Calculated properties

Within MACE-MPA-0 (machine-learned potential), Au4BeSe6 [R-3m] is found to have a conventional cell volume (hexagonal axes) of 883.2 Å³ and a number of atoms in the cell of 33.

Within vdW-DF-cx, spinel zinc cobaltite is found to have a conventional cell volume (56 atoms) of 524.2 Å³.

Ag5Zn2 [C2/c] was studied in DFT (r2SCAN), where its conventional cell volume equals 457.2 Å³ and its number of atoms in the cell equals 28.

tantalum phosphide (TaP) [I41md] was studied in DFT (PBEsol), where its conventional cell volume (Z = 4) equals 123.7 Å³.

zircon-type thulium phosphate was studied in RPBE, where its conventional cell volume (Z = 4) equals 293.3 Å³.

Within PET-OMAD-S (machine-learned potential), CSiZr2 [R-3m] is found to have a conventional cell volume (hexagonal axes, Z = 3) of 189.1 Å³.

VAlNAs [P3m1] was studied in MACE-MPA-0 (machine-learned potential) (remark: doubtful: it relaxed to a cell whose proportions differ from the given one's by over 8%), where its conventional cell volume equals 62.20 Å³, its number of atoms in the cell equals 4 and its volume per atom equals 15.55 Å³.

Within DFT (r2SCAN), N6Pb4Zr9 [R-3m] is found to have a conventional cell volume (hexagonal axes, 57 atoms) of 965.6 Å³.

Within DFT (r2SCAN), FeH6Li4 [Im-3m] is found to have a conventional cell volume (22 atoms) of 188.1 Å³ and a volume per atom of 8.550 Å³.

manganese metavanadate (MnV2O6) [C2] was studied in r2SCAN+U, where its conventional cell volume (18 atoms) equals 419.0 Å³ and its volume per atom equals 23.28 Å³.

Within r2SCAN+rVV10, GdBi16ScAs6Te18 [P1] is found to have a conventional cell volume (42 atoms) of 1378 Å³.

Within DFT (PBEsol), AgCl6KP [C2] is found to have a conventional cell volume (Z = 2) of 491.2 Å³ and a volume per atom of 27.29 Å³.

Within DFT (r2SCAN), InAl2B28 [P1] is found to have a conventional cell volume (Z = 2) of 494.8 Å³ and a volume per atom of 7.980 Å³.

Cr5Ge [Cmmm] was studied in DFT (r2SCAN), where its conventional cell volume equals 139.1 Å³ and its number of atoms in the cell equals 12.

KLaZr2O6 [I-42m] was studied in PBEsol+D3(BJ), where its conventional cell volume equals 268.2 Å³, its number of atoms in the cell equals 20 and its volume per atom equals 13.41 Å³.

Within MACE-MPA-0 (machine-learned potential), BiPdPtSb [P3m1] is found to have a conventional cell volume (Z = 1) of 89.56 Å³ and a volume per atom of 22.39 Å³.